First-principles data

At the BSE on r²SCAN level, SmIO₅ [C2/c] shows an O K-edge linear dichroism of 5.68 Mb and a BSE core-exciton binding energy of the first O K-edge peak of 1.6 eV.